DFT results

Mg2Zn3SeS4 in I-4m2, #119 | hybrid DFT (HSE06) | total spin moment: 0.00 μB/formula unit